Formula  Symmetry  Method  Remark  Result
MgNa2GeO4  Pc, no. 7  DFT (r2SCAN)  -  total spin moment per formula unit 0.00 μB
YRu2  Fd-3m  DFT (r2SCAN)  the magnetic order is undecided  total magnetic moment per formula unit 0.37 μB
TbNaO2  I4_1/amd, no. 141  HISS  other calculations of this phase find no net moment  magnetic moment 6.0 μB per formula unit
dibarium nitride  R-3m, no. 166  r2SCAN+rVV10  -  total magnetic moment 0.00 μB per formula unit
MoSc2LiC2  P-6m2, no. 187  DFT (r2SCAN)  -  total magnetic moment 0.00 μB/formula unit
wurtzite indium phosphide  -  hybrid DFT (HSE06)  -  total magnetic moment 0.00 μB per formula unit
AgBr2  P-3m1  r2SCAN+rVV10  -  magnetic moment per formula unit 1.00 μB
orthorhombic perovskite sodium manganese trifluoride  -  vdW-DF3-opt2  in its own antiferromagnetic order  net moment 0.00 μB/formula unit
Cs2BiH  I4mm  DFT (r2SCAN)  -  total magnetic moment 0.00 μB per formula unit
Co4Ir5  I4/mmm, no. 139  SOGGA  not the ground state  total magnetic moment 6.35 μB per formula unit
Zn41Hf4Sc18  P1, no. 1  DFT (r2SCAN)  -  total magnetic moment per formula unit 0.00 μB
CeNa2CsCl6  R3, no. 146  PBE0  another spin order may be lower  total spin moment 1.0 μB/formula unit
MoNbCN  Pmm2, no. 25  DFT (PBEsol)  -  magnetic moment 0.00 μB per formula unit
nickel hexachlorostannate  R-3, no. 148  PBEsol+SOC  another spin order may be lower  total spin moment 2.00 μB/formula unit
Mg2PN3  Cmc2_1, no. 36  r2SCAN+rVV10  -  net moment 0.00 μB/formula unit
Ni4B  R-3m, no. 166  PBEsol+SOC  another spin order may be lower  total spin moment 0.59 μB per formula unit
Fe2Ir3Zn  P4/mmm  MVS  -  magnetic moment 8.0 μB per formula unit
Pt3CrTe8  C2/m, no. 12  rev-vdW-DF2  other calculations of this phase find no net moment  total spin moment 2.80 μB/formula unit
SbO5As  P2_12_12_1, no. 19  DFT (r2SCAN)  -  total magnetic moment 0.00 μB per formula unit
YCa3Te4  C2/m, no. 12  DFT (r2SCAN)  -  total magnetic moment per formula unit 0.00 μB
AlSiCN  Pna2_1, no. 33  DFT (r2SCAN)  -  magnetic moment 0.00 μB/formula unit
H2V2O5  C2/m, no. 12  GAM  -  net moment 2.00 μB/formula unit
CoMnB2  P2_1/m, no. 11  revTPSS  other calculations of this phase find no net moment  total magnetic moment 1.98 μB/formula unit
silicon nitride  Imma, no. 74  DFT (r2SCAN)  -  magnetic moment 0.00 μB/formula unit